HoNaF<sub>4</sub> [I4<sub>1</sub>/a, no. 88], gap: HSE06, wavelength: 589, thickness: 500 by r2SCAN with independent particles and HSE06's gap, at long wavelengths → static refractive index in the independent-particle approximation 1.46, IPA birefringence Δn(0) in the static limit 0.007; vs lab value: HoNaF4 (hexagonal, P-6): refractive index = 1.486 (in the basal plane)
Al4SiC4 [Pnma], gap: HSE06, wavelength: 589, thickness: 500 by r2SCAN with independent particles and HSE06's gap, at long wavelengths → static refractive index in the independent-particle approximation 2.60, IPA birefringence Δn(0) in the static limit 0.175